Simulation summary

PBEsol, for its lowest face gives Hf2S (P63/mmc) an E$_{surf}$ of 1.62 J/m² and a work function Φ of 4.93 eV.
DFT (r2SCAN) predicts that BaRuGaP (P4/nmm) has a R(450 nm) of 37 %, a R(550 nm) of 47 %, a R(633 nm) of 53 % and a R(650 nm) of 55 %.
SevenNet-l3i5 (machine-learned potential) gives trigonal Hf$_{2}$Zr$_{2}$P (P$\bar{3}$m1) a lowest ω$_{opt}$(Γ) (< 0 if imaginary) of 62.76 cm^-1.
GFN1-xTB (tight binding) predicts that tetragonal In$_{5}$P$_{2}$As$_{3}$ (I$\bar{4}$m2) has a lowest ω$_{opt}$(Γ) (< 0 if imaginary) of 12.96 cm^-1.
r2SCAN+U+rVV10 predicts that monoclinic RbCdFe$_{2}$Cl$_{8}$ (C2/m) has a density of states at the Fermi level of 0.68 per eV per atom.
DFT (r2SCAN) predicts that trigonal EuAlTeO$_{6}$ (P312) has an energy above the convex hull of 0.0 meV/atom, a cohesive energy (E$_{coh}$) of 5.18 eV per atom, a D$_{calc}$ of 6.06 g/cc and a heat of formation with spin-orbit effects included of -2.388 eV per atom.
DFT (r2SCAN) predicts that LaPt2Ge2 (I4/mmm) (on the lattice of LaFe2Ge2) (remark: without LO-TO splitting) has a maximum zone-center phonon frequency (no LO-TO splitting) of 298 cm^-1.
r2SCAN+rVV10 gives Hg3AsSe4I (P63mc) a heat of formation of -0.3 eV per atom.
DFT (r2SCAN) gives Ti3NbFe4 (P4/mmm) a number of electrons in occupied 3d states per Ti atom of 2.9, a mean energy of the filled titanium 3d states measured from the Fermi level of -1.94 eV, a number of electrons in occupied 4d states per Nb atom of 4.3, a mean energy of the filled niobium 4d states measured from the Fermi level of -2.69 eV, a number of electrons in occupied 3d states per Fe atom of 6.9 and a mean energy of the filled iron 3d states measured from the Fermi level of -2.11 eV.
rVV10 gives trigonal ZrTi$_{4}$Se$_{10}$ (P$\bar{3}$m1) a volume of 23 Å³/atom.
DFT (r2SCAN) predicts that monoclinic Ti$_{8}$ON$_{3}$ (C2/m) has an elastic stiffness constant C$_{11}$ of 411 GPa, an elastic stiffness constant C$_{12}$ of 90.2 GPa, an elastic stiffness constant C$_{13}$ of 91.4 GPa, an elastic stiffness constant C$_{22}$ of 395 GPa, an elastic stiffness constant C$_{23}$ of 75.6 GPa and an elastic stiffness constant C$_{33}$ of 404 GPa.
DFT (r2SCAN) predicts that Te on As's site next to a vacancy of As in CuAu-I ordered InGaAs2 (P-4m2) (an ordered alloy) has a (2+/0) charge transition level above the VBM of 0.35 eV.